PBEsol gives tetragonal NpRh2Si2 (I4/mmm, #139) a net magnetic moment of 0.78 μB/atom.
r2SCAN+rVV10 gives In2SnS5 (Cm) a net magnetic moment of 0.00 μB/atom.
r2SCAN predicts that tetragonal SrPt2O5 (P4_2/mnm, #136) has a net magnetic moment of 0.00 μB/atom.
rev-vdW-DF2 gives rhombohedral Ni2Ag3 (R-3m, #166) a net magnetic moment of 0.07 μB/atom.